First-principles data

According to r²SCAN+rVV10 and r²SCAN, BaS3 (#18) has a frequency of the most intense IR-active phonon of 169 1/cm, an I_IR of the strongest band of 85.8 km/mol, a total IR intensity of 532 km/mol and a highest infrared-active longitudinal optical mode frequency of 463 1/cm.
According to r²SCAN+rVV10 and HSE06, GdSI (Pmmn) has a frequency of the most intense IR-active phonon of 240 1/cm, an I_IR of the strongest band of 494 km/mol, a total IR intensity of 942 km/mol and a highest infrared-active longitudinal optical mode frequency of 334 1/cm.
At the r²SCAN and HSE06 level, IrAuF6 (#2) shows a frequency of the most intense IR-active phonon of 554 1/cm, an I_IR of the strongest band of 625 km/mol, a total IR intensity of 1637 km/mol and a highest infrared-active longitudinal optical mode frequency of 654 1/cm.
According to r²SCAN, Cs2U2O7 (C2/m) has a frequency of the most intense IR-active phonon of 392 1/cm, an I_IR of the strongest band of 2531 km/mol, a total IR intensity of 10015 km/mol and a highest infrared-active longitudinal optical mode frequency of 874 1/cm.
According to r²SCAN, ZnAgAsO4 (#82) has a frequency of the most intense IR-active phonon of 800 1/cm, an I_IR of the strongest band of 1363 km/mol, a total IR intensity of 3291 km/mol and a highest infrared-active longitudinal optical mode frequency of 865 1/cm.
According to r²SCAN+U and HSE06, RhFe3Zn2O8 (#166) has a frequency of the most intense IR-active phonon of 356 1/cm, an I_IR of the strongest band of 3203 km/mol, a total IR intensity of 9764 km/mol and a highest infrared-active longitudinal optical mode frequency of 654 1/cm.
At the r²SCAN+rVV10 and r²SCAN level, BiSr4SbO (#63) shows a frequency of the most intense IR-active phonon of 298 1/cm, an I_IR of the strongest band of 741 km/mol, a total IR intensity of 2930 km/mol and a highest infrared-active longitudinal optical mode frequency of 337 1/cm.
According to r²SCAN+U and HSE06, Ni5(PO4)4 (P-1) has a frequency of the most intense IR-active phonon of 1188 1/cm, an I_IR of the strongest band of 2944 km/mol, a total IR intensity of 19848 km/mol and a highest infrared-active longitudinal optical mode frequency of 1253 1/cm.
According to r²SCAN+rVV10 and r²SCAN, Al2GeTe (I-42d) has a frequency of the most intense IR-active phonon of 298 1/cm, an I_IR of the strongest band of 378 km/mol, a total IR intensity of 1170 km/mol and a highest infrared-active longitudinal optical mode frequency of 404 1/cm.
According to r²SCAN, Ag6SeSF2 (#1) has a frequency of the most intense IR-active phonon of 260 1/cm, an I_IR of the strongest band of 221 km/mol, a total IR intensity of 1469 km/mol and a highest infrared-active longitudinal optical mode frequency of 303 1/cm.
At the r²SCAN+U and HSE06 level, MoZnF6 (#148) shows a frequency of the most intense IR-active phonon of 518 1/cm, an I_IR of the strongest band of 1315 km/mol, a total IR intensity of 2771 km/mol and a highest infrared-active longitudinal optical mode frequency of 671 1/cm.
According to r²SCAN, Ta2NiRuSn2 (I-42d) has a frequency of the most intense IR-active phonon of 237 1/cm, an I_IR of the strongest band of 1661 km/mol, a total IR intensity of 3068 km/mol and a highest infrared-active longitudinal optical mode frequency of 277 1/cm.